Computed values

| compound | theory | result |
|---|---|---|
| Pm-3m YbHg (111) on a C2/m MnPS3 (001) substrate | r2SCAN+rVV10 | minimum atom–atom distance between film and substrate 2.76 Å; interface dipole potential -1.52 eV |
| Pm-3m Sc3InN(100) on P21/c LaVO4(001) | r2SCAN+rVV10 | minimum atom–atom distance between film and substrate 1.92 Å; interface dipole potential -0.673 eV |
| Fm-3m TaN (100) on a P4/nmm LaOCl (001) substrate | r2SCAN+rVV10 | minimum atom–atom distance between film and substrate 2.94 Å; interface dipole potential 0.102 eV |
| I4/mmm Pt2Si (100) on a P63/mmc CuAlO2 (10-10) substrate | r2SCAN+rVV10 | minimum atom–atom distance between film and substrate 1.80 Å; interface dipole potential 0.800 eV |
| Fm-3m Al (100) on an I-42d CuPN2 (101) substrate | r2SCAN+rVV10 | minimum atom–atom distance between film and substrate 1.89 Å; interface dipole potential -0.639 eV |
| P63/mmc AuSn (0001) on a F-43m ZnS (110) substrate | r2SCAN+rVV10 | minimum atom–atom distance between film and substrate 2.46 Å |
| P3221 SiO2(10-11) on Cmcm CsCuO(100), fit 2 | r2SCAN+rVV10 | minimum atom–atom distance between film and substrate 1.59 Å |
| I4/mmm TiAl3 (112) on an I-42d CuAlS2 (110) substrate | r2SCAN+rVV10 | minimum atom–atom distance between film and substrate 2.35 Å; interface dipole potential -0.54 eV |
| Pm-3m FeCo (110) on a Fd-3m ZnCr2O4 (110) substrate | r2SCAN+rVV10 | minimum atom–atom distance between film and substrate 1.90 Å; interface dipole potential -0.15 eV |
| P63/mmc MnAs (10-10) on a Cmce LaOS (110) substrate | r2SCAN+rVV10 | minimum atom–atom distance between film and substrate 2.27 Å; interface dipole potential 1.87 eV |
| P63/mmc Ti2AlN (10-10) on a F-43m GaSb (110) substrate | r2SCAN+rVV10 | minimum atom–atom distance between film and substrate 2.54 Å; interface dipole potential -0.399 eV |
| Pm-3m MgAg (111) on a R-3m NaYS2 (0001) substrate | r2SCAN+rVV10 | minimum atom–atom distance between film and substrate 2.58 Å; interface dipole potential 2.60 eV |